Computed values

Ta2MoN3 [P-6] by PET-OMat-S (machine-learned potential) -> unit-cell volume 67.88 Å³, number of atoms in the cell 6
KYNiO3 [Imm2] by GGA-PBEsol -> unit cell volume 152.0 Å³, number of formula units Z 2
FePt₄Co₃ [P4̄m2] by GGA-PBE -> conventional cell volume (Z = 1) 108.7 Å³, volume per atom 13.59 Å³
MgHg₂Be₂Te₅ [Imm2] by GGA-PBEsol -> unit cell volume 580.0 Å³, number of atoms in the cell 20, volume per atom 29.00 Å³